DFT results

With r2SCAN, we obtain for GeSi2O6 (C2) a ΔH<sub>f</sub> of -2.58 eV atom⁻¹.

With r²SCANh, we obtain for BiTaO4 (Pnna) a ΔH<sub>f</sub> of -2.42 eV atom⁻¹.

Calculations on TaRu3 (Pm-3m) with MS-PBEl yield a ΔH<sub>f</sub> of -0.20 eV atom⁻¹.

Calculations on Pt<sub>5</sub>Pd<sub>2</sub>P<sub>2</sub> (P-1, #2) with r2SCAN yield a ΔH<sub>f</sub> of -0.30 eV atom⁻¹.

Calculations on Sn<sub>2</sub>In<sub>2</sub>Mg<sub>3</sub> (C2/m, #12) with r2SCAN yield a ΔH<sub>f</sub> of -0.08 eV atom⁻¹.

With HSE06+D3(BJ), we obtain for C4H9Cl2F3O3PSSb (P21/c) (remark: doubtful: the cell isn't fully relaxed) a ΔH<sub>f</sub> of -0.78 eV atom⁻¹.

Calculations on Co<sub>3</sub>Rb<sub>8</sub>O<sub>8</sub> (C2/m, #12) with r2SCAN yield a ΔH<sub>f</sub> of -1.40 eV atom⁻¹.

With PET-OMat-S+D3(BJ) (machine-learned potential), we obtain for Mg<sub>2</sub>BaSb<sub>2</sub> (C2/c, #15) a ΔH<sub>f</sub> of -0.67 eV atom⁻¹.

With r2SCAN, we obtain for Y6AgAl2 (Immm) a ΔH<sub>f</sub> of -0.26 eV atom⁻¹.

Calculations on Zr3TiO (Pm-3m) with r2SCAN yield a ΔH<sub>f</sub> of -1.17 eV atom⁻¹.

Calculations on In<sub>2</sub>CdZn<sub>3</sub>P<sub>2</sub>N<sub>8</sub> (P1, #1) with HSE06 yield a ΔH<sub>f</sub> of -0.28 eV atom⁻¹.

Calculations on TiPdPtZn (F-43m) with r2SCAN yield a ΔH<sub>f</sub> of -0.75 eV atom⁻¹.

With revPBE+D3, we obtain for Fe<sub>3</sub>Y (R-3m, #166) a ΔH<sub>f</sub> of -0.07 eV atom⁻¹.

Calculations on Cs3Tl3CrBr8 (C2/m) with r²SCAN+U+rVV10 yield a ΔH<sub>f</sub> of -1.33 eV atom⁻¹.

Calculations on NaK<sub>3</sub>Rb<sub>2</sub>Cl<sub>6</sub> (C2/m, #12) with r²SCAN+rVV10 yield a ΔH<sub>f</sub> of -2.24 eV atom⁻¹.

With r2SCAN, we obtain for CoSn3 (I41/acd) a ΔH<sub>f</sub> of 0.09 eV atom⁻¹.

With r2SCAN, we obtain for TaTiCrC<sub>3</sub> (Imm2, #44) a ΔH<sub>f</sub> of -0.59 eV atom⁻¹.

With r2SCAN, we obtain for Zn<sub>3</sub>Ag<sub>4</sub>Mg<sub>2</sub> (C2/m, #12) a ΔH<sub>f</sub> of -0.10 eV atom⁻¹.

Calculations on GaAuTa<sub>4</sub>C<sub>2</sub> (P-6m2, #187) with r2SCAN yield a ΔH<sub>f</sub> of -0.54 eV atom⁻¹.

Calculations on InGa4AlNP5 (Cm) with r2SCAN yield a ΔH<sub>f</sub> of -0.47 eV atom⁻¹.

Measurements on GdRh (Pm-3m) find a formation enthalpy of -140 kJ/mol, or -0.75 eV/atom (298 K, high temperature calorimetry). With PBE, we obtain for GdRh (Pm-3m) a ΔH<sub>f</sub> of -0.76 eV atom⁻¹.

Calculations on NaMg2InSe3S (Cm) with r²SCAN+D3(BJ) (remark: doubtful: it includes the strain energy of another functional's geometry) yield a ΔH<sub>f</sub> of -1.26 eV atom⁻¹.

Calculations on Fe2P-type Pt<sub>2</sub>Ge (P-62m, #189) with r²SCAN-L (remark: doubtful: it includes the strain energy of another functional's geometry) yield a ΔH<sub>f</sub> of -0.30 eV atom⁻¹.

With PBEsol, we obtain for La3PtSi2 (Pnma) a ΔH<sub>f</sub> of -0.86 eV atom⁻¹.